{"compound": "MgFe4(PO4)4", "space_group": "P-1", "method": "HSE06 hybrid DFT", "computed minimum direct energy gap [eV]": 1.84}
{"compound": "Bi1 Ni1 O6 Sr1 Ta1", "space_group": "R3", "method": "HSE06 hybrid DFT", "computed minimum direct energy gap [eV]": 4.13, "calculated density [g/cc]": 8.22}
{"compound": "zircosulfate (Zr(SO4)2·4H2O)", "method": "HSE06 hybrid DFT", "computed minimum direct energy gap [eV]": 5.87, "computed SOC-corrected band gap [eV]": 5.85}
{"compound": "N1 O5 Pr1 Sr1 Tc2", "space_group": "C2", "method": "r2SCAN meta-GGA", "remark": "4f levels left out", "computed minimum direct energy gap [eV]": 0.54}
{"compound": "O11 Sr1 Ta4", "space_group": "P6_322", "method": "HSE06 hybrid DFT", "computed minimum direct energy gap [eV]": 5.23, "calculated density [g/cc]": 7.85, "ΔE vs. competing phases [meV atom⁻¹]": -17}
{"compound": "Si3C2S2", "space_group": "P42/nmc", "method": "HSE06 hybrid DFT", "computed minimum direct energy gap [eV]": 1.61}
{"compound": "Na2CeAcS4", "space_group": "P2/m", "method": "HSE06 hybrid DFT", "computed minimum direct energy gap [eV]": 3.06}
{"compound": "Al1 Ca1 Na1 O7 Si2", "space_group": "Cmm2", "method": "HSE06 hybrid DFT", "computed minimum direct energy gap [eV]": 6.77, "computed SOC-corrected band gap [eV]": 6.46}
{"compound": "Mg2 Ni1 O3", "space_group": "P-3m1", "method": "r2SCAN+U", "computed minimum direct energy gap [eV]": 4.33}
{"compound": "Ag2 Se1 Si1 Te2", "space_group": "Cmc2_1", "method": "HSE06 hybrid DFT", "computed minimum direct energy gap [eV]": 1.45}
{"compound": "H1 I6 Pa1", "space_group": "C2/m", "method": "HSE06 hybrid DFT", "computed minimum direct energy gap [eV]": 2.29, "computed SOC-corrected band gap [eV]": 2.04, "computed lowest direct bandgap including spin-orbit interaction [eV]": 2.08}
{"compound": "Gd1 P2 S6 Tl1", "space_group": "P2_1", "method": "HSE06 hybrid DFT", "computed minimum direct energy gap [eV]": 2.97, "computed SOC-corrected band gap [eV]": 2.42}